Calculated properties

- ZnSnAs2(100)/CdSnP2(100) heterointerface, coincidence cell 2: r²SCAN+rVV10 with HSE06 band edges (remark: not checked against measurements) valence offset (film less substrate) 0.47 eV, conduction offset (film less substrate) -0.09 eV
- c-BN(100)/CaWO4(001) heterointerface: r²SCAN+rVV10 with HSE06 band edges valence offset (film less substrate) 1.20 eV, conduction offset (film less substrate) 1.41 eV
- Sb2Te3(0001)/Zr3GeO8(001) heterointerface: r²SCAN+rVV10 with HSE06 band edges valence offset (film less substrate) 3.76 eV, conduction offset (film less substrate) -1.74 eV
- AgAlSe2(110)/AgGaSe2(110) heterointerface, coincidence cell 2: r²SCAN+rVV10 (remark: not checked against measurements) valence offset (film less substrate) -0.26 eV, conduction offset (film less substrate) 0.69 eV
- BeSe(110)/Bi2SiO5(100) heterointerface: r²SCAN+rVV10 with HSE06 band edges valence offset (film less substrate) 1.31 eV
- cubic CdSe(110)/SnTe(110) heterointerface: r²SCAN+rVV10 with HSE06 band edges valence offset (film less substrate) -1.56 eV, conduction offset (film less substrate) -0.422 eV
- Ba3V2O8(01-12)/Ba3Nb2O8(01-12) heterointerface, coincidence cell 2: r²SCAN+rVV10 with HSE06 band edges valence offset (film less substrate) -0.127 eV, conduction offset (film less substrate) -0.975 eV
- K2PtCl6(100)/RbBr(100) heterointerface: r²SCAN+rVV10 with HSE06 band edges valence offset (film less substrate) -0.0747 eV, conduction offset (film less substrate) -2.51 eV
- AlInAs2(100) [zincblende (110)]/cubic HfO2(110) heterointerface: r²SCAN+rVV10 with HSE06 band edges valence offset (film less substrate) 3.75 eV, conduction offset (film less substrate) -0.289 eV
- Ge2ON2(100)/BaZnF4(110) heterointerface: r²SCAN+rVV10 with HSE06 band edges valence offset (film less substrate) 0.970 eV, conduction offset (film less substrate) -1.74 eV
- AlAs(110)/AlInAs2(112) [zincblende (110)] heterointerface: r²SCAN+rVV10 with dielectric-dependent hybrid r²SCAN band edges (remark: not checked against measurements) valence offset (film less substrate) -0.53 eV, conduction offset (film less substrate) 0.12 eV
- Na3OCl(110)/rhombohedral BaTiO3(11-20) heterointerface: r²SCAN+rVV10 with HSE06 band edges valence offset (film less substrate) 2.27 eV, conduction offset (film less substrate) 2.26 eV